1. Ba$_2$Ga in I4/mcm: HSE06 density of states within about 0.2 eV of the Fermi energy 0.755 states/eV per atom, modulus of rigidity (Hill average) 9.42 GPa, VRH Young's modulus 23.89 GPa, C11 30.14 GPa, C12 13.55 GPa, C13 7.53 GPa
2. TiTaWRu in P4mm: r2SCAN density of states within about 0.2 eV of the Fermi energy 0.567 states/eV per atom, average Fermi velocity 4.698 10⁵ m/s
3. CoWF$_6$ in R$\bar{3}$, lattice fixed to that of MnWF$_6$: PBEsol density of states within about 0.2 eV of the Fermi energy 0.735 states/eV per atom, spin polarization P close to the Fermi level -100 %, largest on-site spin moment 2.370 μB
4. USeAs in P4/nmm: WC density of states within about 0.2 eV of the Fermi energy 1.908 states/eV per atom, spin polarization P close to the Fermi level 82.11 %, largest on-site spin moment 2.039 μB [measured: ordered moment = 1.36 μB (for U, neutron diffraction)]
5. LaAuGa$_6$ in P4/mmm, (100)-plane biaxial strain: -1%: r2SCAN density of states within about 0.2 eV of the Fermi energy 0.244 states/eV per atom, E$_{strain}$ 1.577 meV per atom, avg. in-plane stress (+ = tension) -1.322 GPa
6. CeFeGe$_3$ in I4mm, external pressure of 7.5 GPa: SCAN+rVV10 (remark: doubtful: the average over energy may be far from the value at the Fermi level itself, and can even change the other way) density of states within about 0.2 eV of the Fermi energy 0.659 states/eV per atom
7. La$_3$PtTe$_2$ in I4/mmm, (100) slab, 8.9 Å thick layer: r2SCAN density of states within about 0.2 eV of the Fermi energy 0.909 states/eV per atom
8. Hf$_2$VNbN$_4$ in P3m1, lattice fixed to that of Hf$_2$TaNbN$_4$: r2SCAN density of states within about 0.2 eV of the Fermi energy 0.362 states/eV per atom
9. ZrNbSi$_2$As$_2$ in P4mm, lattice fixed to that of TiNbSi$_2$As$_2$: rev-vdW-DF2 density of states within about 0.2 eV of the Fermi energy 0.268 states/eV per atom
10. tetragonal Nb$_4$N$_3$, ε_[110] = +1.5%, uniaxial: MS2 density of states within about 0.2 eV of the Fermi energy 0.393 states/eV per atom
11. GaAl$_2$BSb$_4$ in R3m: LDA density of states within about 0.2 eV of the Fermi energy 0.033 states/eV per atom
12. RuRhPtAl$_3$ in Amm2, (010) slab, 6.2 Å thick layer: PBEsol density of states within about 0.2 eV of the Fermi energy 0.507 states/eV per atom
13. Si$_4$CGe$_3$ in Amm2: GFN1-xTB (tight binding) density of states within about 0.2 eV of the Fermi energy 0.184 states/eV per atom
14. V2MoCr in Fm-3m, -0.75% uniaxial strain along [110]: r2SCAN-L density of states within about 0.2 eV of the Fermi energy 0.888 states/eV per atom, average Fermi velocity 4.840 10⁵ m/s, E$_{strain}$ 0.387 meV per atom, tension-positive uniaxial stress -1.069 GPa
15. BaSrPtGe in R3m, (11-20) surface, 8.8 Å film: LDA density of states within about 0.2 eV of the Fermi energy 0.911 states/eV per atom
16. CuAl4 in R-3m: HSE06 density of states within about 0.2 eV of the Fermi energy 0.297 states/eV per atom
17. Co$_3$Cu$_5$ in P4/mmm: PBEsol+SOC density of states within about 0.2 eV of the Fermi energy 0.891 states/eV per atom, largest on-site spin moment 1.595 μB, max. abs. orbital moment on a single atom 0.092 μB
18. TaHfWMo in F$\bar{4}$3m: r2SCAN density of states within about 0.2 eV of the Fermi energy 1.122 states/eV per atom, average Fermi velocity 5.656 10⁵ m/s, modulus of rigidity (Hill average) 62.02 GPa, VRH Young's modulus 169.5 GPa, C11 302.7 GPa, C12 166.4 GPa
19. NiCu$_2$ in P$\bar{3}$m1, ε_[11$\bar{2}$0] = +1.5%, uniaxial: HSE06 density of states within about 0.2 eV of the Fermi energy 0.385 states/eV per atom, average Fermi velocity 7.203 10⁵ m/s, E$_{strain}$ 0.583 meV per atom, tension-positive uniaxial stress 1.843 GPa
20. Y$_2$Co$_2$RhGe in C2/m: LDA (VWN) density of states within about 0.2 eV of the Fermi energy 0.847 states/eV per atom
21. AuAg6 in R-3m, at 10 GPa: PBEsol density of states within about 0.2 eV of the Fermi energy 0.262 states/eV per atom
22. ZnInGe$_3$ in Cm: PBEsol (remark: doubtful) density of states within about 0.2 eV of the Fermi energy 0.286 states/eV per atom
23. 1T-titanium(IV) selenide: AM05+SOC density of states within about 0.2 eV of the Fermi energy 0.335 states/eV per atom
24. Mg$_2$B$_3$ in C2/m, lattice fixed to that of Mg$_2$C$_3$: PBEsol (remark: doubtful: a control may not isolate what it is meant to, or may not be quite as described) density of states within about 0.2 eV of the Fermi energy 0.221 states/eV per atom
25. LuLaC$_2$ in R$\bar{3}$m, lattice fixed to that of LuLaO$_2$: PBEsol density of states within about 0.2 eV of the Fermi energy 1.209 states/eV per atom, Drude plasma energy ħω_p averaged over directions 4.727 eV, ħω_p,ab 4.681 eV, intraband plasma frequency ω$_p$ (E ∥ c) 4.818 eV, ρ$_{0λ}$ averaged over transport directions 8.112 10⁻¹⁶ Ω m², basal-plane resistivity scaling figure of merit (ρ$_{0λ}$) 8.616 10⁻¹⁶ Ω m²
26. VNi$_2$Si$_2$ in P4/mbm: HSE06 density of states within about 0.2 eV of the Fermi energy 0.339 states/eV per atom
27. ZrAgAl in P$\bar{6}$m2, ε_[0001] = -0.75%, uniaxial: HSE06 density of states within about 0.2 eV of the Fermi energy 0.461 states/eV per atom, average Fermi velocity 4.800 10⁵ m/s, E$_{strain}$ 0.276 meV per atom, tension-positive uniaxial stress -0.744 GPa
28. Ta$_6$Zn$_7$ in R$\bar{3}$m, (10$\bar{1}$1) slab, 4.3 Å thick layer: PBEsol density of states within about 0.2 eV of the Fermi energy 0.786 states/eV per atom
29. Ba3MgO in Pm-3m, +2% biaxial strain in the (001) plane: r2SCAN density of states within about 0.2 eV of the Fermi energy 0.884 states/eV per atom, E$_{strain}$ 1.820 meV per atom, avg. in-plane stress (+ = tension) 0.461 GPa
30. ZrTe2 in R-3m, +1.2% uniaxial strain along [11-20]: LDA density of states within about 0.2 eV of the Fermi energy 0.292 states/eV per atom, average Fermi velocity 4.575 10⁵ m/s
31. InGa$_3$P$_2$Sb$_2$ in Pm, ε_[100] = -3%, uniaxial: PBEsol+D3(BJ) density of states within about 0.2 eV of the Fermi energy 0.057 states/eV per atom
32. TaS in R-3m: HSE06 density of states within about 0.2 eV of the Fermi energy 0.743 states/eV per atom, average Fermi velocity 6.065 10⁵ m/s